Computed values

At the r2SCAN+rVV10 level, L12 La3In (Pm-3m, #221) shows a bulk elastic modulus of 39 GPa.

According to r2SCAN, Nb6NiGa (Pm-3, #200) has a bulk elastic modulus of 181 GPa.

According to r2SCAN+rVV10, InTaS4 (P2/c, #13) has a total magnetic moment per atom of 0.0 Bohr magnetons per atom.

At the HSE06 level, Li3SbSe4 (I-42m, #121) shows a theoretical Eg (direct) of 2.50 eV, a theoretical band gap in the presence of spin-orbit coupling of 2.29 eV and a theoretical minimum direct band gap with spin-orbit coupling of 2.38 eV.

At the r2SCAN level, ZnInGa5 (P4/mmm, #123) shows a minimum Zn–Ga interatomic distance of 2.64 Å and a minimum In–Ga interatomic distance of 2.90 Å.

According to r2SCAN+rVV10, MnIn2Se3S (P1, #1) has a pressure derivative of the band gap of 10.1 meV/GPa, a theoretical change in band gap per unit volumetric strain of -0.35 eV, a theoretical logarithmic volume derivative of the minimum direct bandgap of -0.35 eV, a slope of ln(magnetic moment) vs. ln(volume) of 0.05 and a bulk modulus −V(∂P/∂V) of 34.2 GPa.

According to r2SCAN, GdY15O24 (C2) (at 300 K) has a phonon frequency below which 50% of the heat is carried for a grain size of 100 nm of 75 cm-1 and a phonon frequency below which 90% of the heat is carried for a grain size of 100 nm of 185 cm-1.

According to r2SCAN, Tb4HfAl15 (R-3m, #166) has a Drude plasma frequency of 3.92 eV, a Fermi velocity vF (rms) of 6.66 ×10⁵ m/s, a ρλ of 22.8 ×10⁻¹⁶ Ω m², an ωp,min of 3.40 eV, a maximum plasma frequency of 4.16 eV and a ρλ product along the best axis of 20.2 ×10⁻¹⁶ Ω m².

At the r2SCAN level, La2IrAu (R-3m) shows a modulus of rigidity (G) of 26.0 GPa, a Young's modulus of elasticity of 68.9 GPa, a Poisson ratio (ν) of 0.32, a calculated density of 9.89 g/cm³, a bulk modulus −V(∂P/∂V) of 65.0 GPa and a universal anisotropy of 0.85.

According to r2SCAN, a fluorine atom occupying an oxygen lattice site (site 1 of 3) in CdGa2O4 (cadmium gallate) (Ama2, #40) (substitution level 1/24) has a ΔE_sub of -0.2 eV.

According to r2SCAN, Hf2AlGe (P2_1/m, #11) has an electric field gradient Vzz at Al of -1.52 ×10²¹ V/m², an aluminum electric field gradient (EFG) asymmetry parameter of 0.85, a magnitude of the Al quadrupole coupling constant of 5.40 MHz, a frequency of the uppermost Al NQR line of 1.46 MHz, an electric field gradient Vzz at Ge of 1.81 ×10²¹ V/m² and a germanium electric field gradient (EFG) asymmetry parameter of 0.18.

At the r2SCAN level, the (001) surface of Ba2P2O7 (Pnma) (ending in Ba over 2 O) shows an outward relaxation of surface Ba atoms relative to the slab center of -0.63 Å.

According to r2SCAN, a randomly substituted solid solution of BaMgAgGe2 (I4/mmm, #139) has an average nearest-neighbor distance d(Mg–Ge) of 2.77 Å and an average nearest-neighbor distance d(Ag–Ge) of 2.75 Å.

According to a learned potential, amorphous Ge36Si9Te28.6Se26.4 has a mass density (ρ) of 4.670 g/cm³, a number density (ρN) of 32.693 atoms/nm³ and an average number of nearest neighbors per atom of 2.956.

At the r2SCAN level, Zn2PtO4 (Imma, #74) (62% unlike-species pairs, Imma ordering) shows a calculated density of 8.388 g/cm³, an average nearest-neighbour interatomic distance of 2.028 Å, a lattice constant a of 6.117 Å, a cell length b of 8.099 Å and a c lattice constant of 6.232 Å.

According to r2SCAN, Nd12Re5C15 (P-62m, #189) has a neodymium 5d occupation number per atom of 2.0, a normalized first moment of the occupied Nd 5d projected density of states about EF of -3.00 eV, a rhenium 5d occupation number per atom of 5.6, a normalized first moment of the occupied Re 5d projected density of states about EF of -3.45 eV, a carbon 2p occupation number per atom of 3.2 and a normalized first moment of the occupied C 2p projected density of states about EF of -3.69 eV.

At the r2SCAN level, La6NiAl2 (P-62m) shows an ε″ (interband, 0.5 eV) of 113, an ε″ (interband, 0.75 eV) of 83, an ε″ (interband, 1 eV) of 62, an ε″ (interband, 1.25 eV) of 39, an ε″ (interband, 1.5 eV) of 30 and an ε″ (interband, 2 eV) of 20.

At the r2SCAN level, baddeleyite-type lutetium oxyfluoride shows a hole effective mass along c of 1.4 m_0 and a m*h,b of 1.5 m_0.

At the DD-r2SCANH with spin-orbit coupling level, LiInW2O8 (lithium indium tungstate) (C2/c, #15) shows a theoretical energy band gap of 5.5 eV.

At the PBEsol level, the (110) facet of LaMoN3 (C2/c, #15) shows a γ_surf of 0.8 J m-2.

According to r2SCAN, Co2MnSn (P4/mmm, #123) has a minimum Co–Mn interatomic distance of 2.59 Å and a minimum Co–Sn interatomic distance of 2.59 Å.

At the r2SCAN level, Sc3SbO7 (C2221) (remark: has imaginary modes) shows an electronic contribution to the dielectric constant of 4.39, a RI of 2.10, a linear birefringence of 0.019, a reflectance in the transparent region below the gap of 0.125, an electronic polarisability of 16.0 Å³ per formula unit and a largest ωLO among the polar modes of 880 cm-1.

According to r2SCAN, Mg3N2 (P63/mmc) (-2.25% biaxial strain in the (0001) plane) has a strain-induced change in total energy of 12.42 meV atom⁻¹ and an average of the two in-plane principal stresses (tension taken as positive) of -7.405 GPa.

At the r2SCAN level, ZnAs2O4 (zinc metaarsenite) (P4_2/mbc, #135) (temp. 300 K) shows a median vg of heat-carrying phonons along the direction of lowest κ of 1.8 km s⁻¹ and a median phonon lifetime (heat-carrying modes, minimum-κ direction) of 7.9 ps.